Computed values

Calculations on tetragonal cesium tetrabromopalladate in P42/mnm with r2SCAN+rVV10 yield a mass that the first step gives off as Br of 23.1 %.